Calculated properties

formula	symmetry	functional	energy relative to zinc blende [meV per atom]
AlSb	P42/mnm	PET-MAD-S 1.6 (machine-learned potential)	76.85